DFT results

Calculations on orthorhombic CoC₄N₂H₄Cl₂ in Cmmm, orthorhombic with r2SCAN+rVV10 yield a distance to the convex hull of 182 meV atom⁻¹, a cohesive energy of 4.69 eV/atom and a D_calc of 2.38 g/cm³. With r2SCAN+U+rVV10, we obtain for monoclinic MnPb₃Br₆Cl₂ in C2/m, monoclinic a distance to the convex hull of 69 meV atom⁻¹, a D_calc of 5.22 g/cm³ and a formation enthalpy with spin-orbit coupling of -1.057 eV/atom. Calculations on cubic RuCeBa₂O₆ in Fm-3m, cubic with r2SCAN meta-GGA yield a distance to the convex hull of 0.0 meV atom⁻¹, a cohesive energy of 5.89 eV/atom and a D_calc of 6.78 g/cm³. Calculations on MoTeSe in R3m with r2SCAN+rVV10 yield a distance to the convex hull of 25 meV atom⁻¹, a cohesive energy of 4.24 eV/atom, a D_calc of 7.29 g/cm³ and a formation enthalpy with spin-orbit coupling of -0.499 eV/atom. With r2SCAN+rVV10, we obtain for RaIrCl6 in C2/c a distance to the convex hull of 0.0 meV atom⁻¹, a cohesive energy of 3.70 eV/atom, a D_calc of 4.74 g/cm³ and a formation enthalpy with spin-orbit coupling of -1.570 eV/atom. With r2SCAN+U+rVV10, we obtain for monoclinic CoHgKCl₆ in C2, monoclinic a distance to the convex hull of 89 meV atom⁻¹, a D_calc of 3.13 g/cm³ and a formation enthalpy with spin-orbit coupling of -1.045 eV/atom. Calculations on tetragonal BiCa₄PO in I4mm, tetragonal with r2SCAN meta-GGA yield a distance to the convex hull of 7 meV atom⁻¹, a cohesive energy of 4.22 eV/atom, a D_calc of 4.05 g/cm³ and a formation enthalpy with spin-orbit coupling of -1.801 eV/atom. Calculations on monoclinic C₄H₁₄Cl₄N₂Sn in P2₁/c, monoclinic with r2SCAN+rVV10 yield a distance to the convex hull of 101 meV atom⁻¹, a cohesive energy of 3.74 eV/atom, a D_calc of 2.08 g/cm³ and a formation enthalpy with spin-orbit coupling of -0.461 eV/atom.